Calculated properties

With hybrid DFT (HSE06), we obtain for S on F's site in Rb2PdF6 (Fm-3m) a (+1/0) charge transition level above the VBM of 2.12 eV, a (+1/0) charge transition level below the CBM of 2.49 eV, a (0/-1) charge transition level above the VBM of 4.52 eV and a (0/-1) charge transition level below the CBM of 0.09 eV.
Calculations on Nd2O2S (P-3m1, no. 164) with DFT (r2SCAN) yield an electron DOS mass m_de of 1.0 m₀, an effective conduction band density of states (300 K) of 2.7e+19 per cm³, a spacing of the two lowest CBs of 2.07 eV, a hole effective mass m_h* of 1.3 m₀, a valence-band density-of-states effective mass of 2.8 m₀ and a N_V (300 K) of 1.2e+20 per cm³.
With DFT (PBEsol), we obtain for SrNiGe2 (strontium nickel germanide) (Cmcm, no. 63) ((010) in-plane biaxial strain of +1.2%) a near-Fermi-level density of states (DOS, window half-width ≈ 0.2 eV) of 0.526 states/eV per atom, an elastic strain energy of 1.772 meV atom⁻¹ and a half-trace of the in-plane stress tensor (compression negative) of 1.304 GPa.
With r²SCAN+rVV10 with HSE06 band edges, we obtain for substitutional tin on the indium site in ordered In0.875Al0.125As (F-43m, no. 216) (4a site at (0, 0, 0)) (remark: further charges may be stable) a (+1/0) charge transition level above the VBM of 0.69 eV and a (+1/0) charge transition level below the CBM of 0.00 eV.
Calculations on amorphous Zr51Y49 with DFT (r2SCAN) (remark: a learned potential made the glass; some cells are partly ordered; this method failed its lab check) yield a thermal conductivity (electronic + lattice) at room temperature of 4.06 W m⁻¹ K⁻¹, a κ_el(300 K) of 3.56 W m⁻¹ K⁻¹ and a vibrational thermal conductivity at room temperature of 0.50 W m⁻¹ K⁻¹.
With r²SCAN shifted to the HSE06 gap, we obtain for Cm2O3 (P-3m1, no. 164) an absorption threshold for vertical transitions at α = 1 μm⁻¹ of 4.55 eV, a calculated energy difference ΔE (absorption onset minus band gap) of 0.24 eV, an absorption threshold for vertical transitions at α = 10 μm⁻¹ of 4.82 eV, a 589 nm absorption coefficient due to k-conserving transitions of 0.00 per μm and a photovoltaic efficiency limit of a 0.5 μm film from direct optical transitions of 0.0 %.
With r²SCAN+rVV10, we obtain for Tl3AgTe2 (P21/c) a bulk elastic modulus of 30 GPa.
With the Bethe-Salpeter equation (on r²SCAN's bands), we obtain for HoScO3 (Pnma) an E_b^BSE (lowest singlet exciton) of 0.751 eV, a singlet–triplet energy gap ΔE_ST of 57.3 meV, a lowest bright exciton oscillator strength for optimally polarised light of 4.34 per nm³, a total oscillator strength of the first bright excitonic transition of 1.45 per nm³, an energy of the first non-dark singlet exciton relative to the lowest singlet of 0.000 meV and an energy offset ΔE of the lowest optically bright exciton from the lowest singlet state of 0.000 meV.
With DFT (r2SCAN), we obtain for Ca4ZnIn intermetallic (C2/c, no. 15) a volume-normalised absorption cross-section of a small spherical particle in water over 400–700 nm of 40 μm²/μm³ and a volume-normalised absorption cross-section of a small spherical particle in water over 700–1350 nm of 5.3 μm²/μm³.
Calculations on substitutional aluminum on the germanium site in GeS2O6 (P21/c, no. 14) (optimal growth conditions for forming the defect) with r²SCAN with HSE06 band edges (remark: further charges may be stable) yield an energy of defect formation with the Fermi level at the gap centre of 1.02 eV.
With r²SCAN+rVV10, we obtain for C16H10O6 (P21/c) an electron effective mass along [010] of 2.3 m₀, an effective electron mass at 14° to the c direction of 7.4 m₀ and an effective electron mass at 14° to the a* axis of 17 m₀.
With DFT (r2SCAN), we obtain for ScTa(PO4)2(SO4) (Cc) a calculated min. direct gap of 3.78 eV and a bandgap calculated with spin–orbit coupling (SOC) of 3.72 eV.
With r²SCAN+rVV10 with HSE06 band edges, we obtain for a Sb2Te (0001)/In2Ge2O7 (010) Schottky contact (remark: this method failed a lab check: a barrier's change between two metals on one substrate) an electron barrier height of 0.81 eV and a hole barrier height of 3.07 eV.
Calculations on LiTlZnCl4 (P21/m) with r²SCAN+rVV10 yield a centre of gravity of the occupied Cl 3p states with respect to the top of the valence band of -1.50 eV.
With DFT (r2SCAN), we obtain for Li2CdZnF6 (lithium cadmium zinc fluoride) (R3, no. 146) a volume of 11.0 Å3/atom.
With DFT (r2SCAN), we obtain for Y3Si2 (yttrium silicide) (Immm, no. 71) a DOS at the Fermi level of 0.61 per eV per atom.